Computed values

## Ti4Mo (space group I4/m)
r²SCAN results
11 component of the elastic stiffness tensor in Voigt notation: 165 GPa
12 component of the elastic stiffness tensor in Voigt notation: 103 GPa
13 component of the elastic stiffness tensor in Voigt notation: 86.5 GPa
33 component of the elastic stiffness tensor in Voigt notation: 210 GPa
44 component of the elastic stiffness tensor in Voigt notation: 42.4 GPa
66 component of the elastic stiffness tensor in Voigt notation: 41.5 GPa

## BaSrMgSi2O7 (space group P21), negative charge carriers (e⁻)
r2SCAN + spin-orbit coupling results
peak thermoelectric power factor per relaxation time at 300 K: 2.8 ×10¹⁰ W/(m K² s)
peak thermoelectric power factor per relaxation time at 600 K: 7.8 ×10¹⁰ W/(m K² s)
peak thermoelectric power factor per relaxation time at 900 K: 14 ×10¹⁰ W/(m K² s)